DFT results

According to r2SCAN, SnCuHf (No. 194) has a mass density of 10.79 g/cm^3, an energy relative to the most stable decomposition products of -26 meV atom⁻¹, a cohesive energy (E_coh) of 4.80 eV atom⁻¹ and a DOS(E_F) of 0.21 per eV per atom.